First-principles data

- Cd2HgS2Te in Imm2: PET-OMat-S+D3(BJ) (machine-learned potential) (remark: without LO-TO splitting) top zone-centre optical mode 272 cm⁻¹
- Cs2Ni(SO4)2·6H2O in P2_1/c: r2SCAN+U (remark: without LO-TO splitting) top zone-centre optical mode 3487 cm⁻¹
- UFe4P12 in Im-3: r2SCAN (remark: without LO-TO splitting) top zone-centre optical mode 414 cm⁻¹
- Ga2AlAs3 in C2: PBEsol (remark: without LO-TO splitting) top zone-centre optical mode 360 cm⁻¹
- ordered ZrSe1.5Te0.5 in P3m1: HSE06+D3(BJ) (remark: without LO-TO splitting) top zone-centre optical mode 274 cm⁻¹
- SiGe4C in P3m1: HISS (remark: without LO-TO splitting) top zone-centre optical mode 692 cm⁻¹
- TiSnS4 in C2/m: r2SCAN+rVV10 (remark: has imaginary modes; without LO-TO splitting) top zone-centre optical mode 359 cm⁻¹
- GePTe3 in R-3, -3% isotropic strain within the (0001) plane: LDA (remark: without LO-TO splitting) top zone-centre optical mode 295 cm⁻¹
- CaAg2In in P4/mmm: GAM (remark: without LO-TO splitting) top zone-centre optical mode 193 cm⁻¹
- ordered Al0.5In0.5Sc in Pmmm, using the MgSc2In cell parameters: HSE06 (remark: without LO-TO splitting) top zone-centre optical mode 227 cm⁻¹
- Ti2ZnN MAX phase, uniaxial strain ε = +1.2% along [1-100]: MACE-MPA-0 (machine-learned potential) (remark: without LO-TO splitting) top zone-centre optical mode 487 cm⁻¹
- Ti3ReNi2 in P4/mmm: PBEsol (remark: without LO-TO splitting) top zone-centre optical mode 306 cm⁻¹
- ScAg4Al in F-43m, on the lattice of ScCu4Al: r2SCAN (remark: without LO-TO splitting) top zone-centre optical mode 501 cm⁻¹
- Ti6NiBi2 in P-62m: PET-OMat-S (machine-learned potential) (remark: without LO-TO splitting) top zone-centre optical mode 278 cm⁻¹
- Fe2O5 in C2/m, on the lattice of Ru2O5: PET-OMat-S (machine-learned potential) (remark: without LO-TO splitting) top zone-centre optical mode 550 cm⁻¹
- InGa6P7 in R3m: MACE-MPA-0 (machine-learned potential) (remark: without LO-TO splitting) top zone-centre optical mode 365 cm⁻¹
- NbIr7 in Fm-3m: MACE-MPA-0 (machine-learned potential) (remark: without LO-TO splitting) top zone-centre optical mode 181 cm⁻¹
- Zr4RhMn in I422: PET-OMat-S (machine-learned potential) (remark: without LO-TO splitting) top zone-centre optical mode 216 cm⁻¹
- Ho2Te4O11 in C2/c: r2SCAN (remark: without LO-TO splitting) top zone-centre optical mode 792 cm⁻¹
- Nb3WMo4 in P4/mmm: HSE06 (remark: without LO-TO splitting) top zone-centre optical mode 271 cm⁻¹
- W3TaRh2 in Fmm2: PBEsol (remark: without LO-TO splitting) top zone-centre optical mode 345 cm⁻¹
- LuSn2 in Cmcm: r2SCAN (remark: without LO-TO splitting) top zone-centre optical mode 167 cm⁻¹
- CaRu3O12 in R3c: r2SCAN (remark: has imaginary modes; without LO-TO splitting) top zone-centre optical mode 972 cm⁻¹
- Nb2Ta2CN3 in Pm: PBEsol (remark: without LO-TO splitting) top zone-centre optical mode 695 cm⁻¹
- ScAlCr2O6 in R3: r2SCAN+U (remark: without LO-TO splitting) top zone-centre optical mode 686 cm⁻¹
- Sc2AlN3 in P-3m1, +1.6% isotropic strain within the (0001) plane: r2SCAN (remark: without LO-TO splitting) top zone-centre optical mode 698 cm⁻¹
- LiGaCl4 in P21/c: r2SCAN (remark: without LO-TO splitting) top zone-centre optical mode 410 cm⁻¹
- ordered Sr0.5Ca0.5PbTe0.5S1.5 in Pm: PBEsol (remark: without LO-TO splitting) top zone-centre optical mode 223 cm⁻¹
- HfZrMn4 in F-43m: SevenNet-l3i5 (machine-learned potential) (remark: without LO-TO splitting) top zone-centre optical mode 267 cm⁻¹
- SrYAgSe3 in Cmcm: PET-OMAD-S (machine-learned potential) (remark: without LO-TO splitting) top zone-centre optical mode 192 cm⁻¹
- yttrium orthoaluminate in P3m1: GAM (remark: without LO-TO splitting) top zone-centre optical mode 784 cm⁻¹
- Na2KPS4 in I-42m: SG4 (remark: without LO-TO splitting) top zone-centre optical mode 534 cm⁻¹